First-principles data

| Formula | Space group | System | Functional | Remark | Result |
|---|---|---|---|---|---|
| LiNa3Np2Te6 | No. 12 | - | r2SCAN+rVV10 | - | volume 31.0 Å³ per atom |
| NbSbV2 | No. 63 | - | PET-MAD-S 1.6 (machine-learned potential) | - | volume 17.2 Å³ per atom |
| Cu2MoSe4 | No. 111 | - | r2SCAN+rVV10 | - | vibrational free energy (50 K) 30 meV/atom; vibrational free energy (100 K) 25 meV/atom; vibrational free energy (200 K) 4 meV/atom; vibrational free energy (298 K) -28 meV/atom; vibrational free energy (600 K) -168 meV/atom; vibrational free energy (1000 K) -414 meV/atom |
| alpha-Gd2Mo3O12 | - | - | r2SCAN+U | - | lowest optical vibration at Γ 48 cm⁻¹ |
| trigonal BaSi2 | P-3m1 | (01-11) surface | BEEF-vdW, on RPBE's structures | - | adsorption energy of H by BEEF-vdW -0.33 eV; adsorption energy of CO by BEEF-vdW -0.66 eV; adsorption energy of H less that of CO by BEEF-vdW 0.33 eV |
| CaLa2Pd2 | No. 148 | - | r2SCAN meta-GGA | - | formation energy -0.68 eV per atom |
| Cd3MgS3Se | No. 156 | under 2 GPa | r2SCAN meta-GGA | - | lowest optical phonon at the zone centre (negative if imaginary) 30.30 cm⁻¹ |
| BiS3Sr | No. 19 | - | r2SCAN+rVV10 | - | mean Bader charge (Sr) 1.55 e; mean Bader charge (Bi) 1.31 e; mean Bader charge (S) -0.95 e |
| AlCrInMnTi4 | No. 160 | - | PBEsol+DMFT at 600 K with a fixed double counting, paramagnetic | - | paramagnet's gap by DMFT 0.0 eV; instantaneous local moment by DMFT 3.09 μB; lasting local moment by DMFT 2.35 μB |
| Sc4Pt2AgAu | R-3m | - | r2SCAN meta-GGA | - | absorption of a small sphere in water (400 to 700 nm) 29 μm²/μm³; absorption of a small sphere in water (700 to 1350 nm) 6.9 μm²/μm³ |
| O6PbV2 | No. 12 | p-type conduction | r2SCAN+SOC | - | Seebeck coefficient at 300 K (doping 1e+18 per cm³) 712 μV/K; Seebeck coefficient at 300 K (doping 1e+19 per cm³) 514 μV/K; Seebeck coefficient at 300 K (doping 1e+20 per cm³) 315 μV/K; Seebeck coefficient at 300 K (doping 1e+21 per cm³) 110 μV/K |
| CsMn2PuBr8 | R-3 | - | r2SCAN+U+rVV10 | - | computed least direct gap 1.10 eV; computed band gap with spin-orbit coupling 0.95 eV |
| Al12Y | No. 225 | - | SCAN | - | computed band gap 0.00 eV |
| anti-ThCr2Si2-type La2BiO2 (103) deposited on TaN (10-11) (P-62m) | - | - | r2SCAN+rVV10 | - | work of separation 1.76 J/m²; shortest distance across 2.03 Å; contact potential -0.58 eV |
| F-43m CdTe(111)B on P-3m1 CaMg2Sb2(0001) | - | - | r2SCAN+rVV10 with HSE06 band edges | - | valence offset (film less substrate) -0.703 eV; conduction offset (film less substrate) -0.586 eV |
| Ga5Pt2Sc4 | No. 10 | - | r2SCAN meta-GGA | - | nearest neighbours (Pt–Ga) 2.62 Å; nearest neighbours (Ga–Ga) 2.65 Å; nearest neighbours (Sc–Pt) 2.70 Å |
| β-Si3N4 | P63/m | Mg on Si's site next to P on Si's site | HSE06 hybrid DFT | - | transition level above valence band (+1/0) 0.10 eV; transition level below conduction band (+1/0) 5.68 eV; transition level above valence band (0/-1) 0.90 eV; transition level below conduction band (0/-1) 4.87 eV; transition level above valence band (-1/-3) 4.96 eV; transition level below conduction band (-1/-3) 0.81 eV |
| CuPd14Rh | No. 38 | - | r2SCAN meta-GGA | - | formation energy 0.02 eV per atom |
| ZnAl10O16 | R3m | - | r2SCAN meta-GGA | signs depend on the cell's orientation | Pockels coefficient (r33) 0.24 pm/V; Pockels coefficient (r22) -0.07 pm/V; Pockels coefficient (r13) -0.04 pm/V; Pockels coefficient (r51) 0.00 pm/V |
| Cd2O4Sn | No. 12 | - | MACE-MPA-0 (machine-learned potential) | - | formation energy -1.41 eV per atom |
| Al4CoGe2Y2 | No. 139 | - | r2SCAN meta-GGA | - | phonon energy below which half of the resistivity at 77 K lies 18 meV |
| AlF3 (10−10) (rhombohedral trifluoride type) covered by NiAl (110) | - | - | r2SCAN+rVV10 | this method failed a lab check: a work of adhesion's change between two substrates | work of separation 0.19 J/m²; work of adhesion (at most twice the metal's surface energy) 0.19 J/m²; contact angle 155 degrees |
| B6ClK3O10 | No. 160 | - | r2SCAN meta-GGA | - | electron mass (in the ab plane) 0.57 m_e; electron mass (along c) 0.52 m_e |
| calcite-type CNiO3 | - | - | AM05 | - | computed band gap 1.27 eV |
| KNaTe | No. 216 | - | AM05 | - | lowest optical phonon at the zone centre (negative if imaginary) 104.4 cm⁻¹ |
| GeKRbSe3 | No. 2 | - | HSE06 hybrid DFT | - | computed least direct gap 2.63 eV; computed band gap with spin-orbit coupling 2.52 eV |
| Y4Ag3Ga | R-3m | - | r2SCAN meta-GGA | - | electrons per atom (filled shells, Ga 4p) 2.7; band centre from the Fermi level (filled shells, Ga 4p) -1.84 eV |
| Ag3La3Sb4 | No. 220 | - | ωB97X | - | computed smallest direct gap 4.343 eV |
| BaN4O4Si4Sr | No. 1 | - | r2SCAN meta-GGA | - | formation energy -2.29 eV per atom |
| Ia-3 Gd2O3(110) on I-43d Bi4Ge3O12(110) | - | - | r2SCAN+rVV10 | - | work of separation 1.77 J/m²; shortest distance across 1.79 Å; interface dipole -1.24 eV |
| NbMoS3 | P21/m | - | r2SCAN meta-GGA | - | nearest neighbours (Mo–S) 2.33 Å; nearest neighbours (Nb–S) 2.43 Å |
| α-As2BaZn2 | - | Ba antisite on the Zn site, Wyckoff 4c, x = 0.05, y = 0.25, z = 0.62, in the chemical potential limit that most favors the defect | r2SCAN with HSE06 band edges | - | formation energy with Fermi level at valence band top (charge 0) 2.73 eV |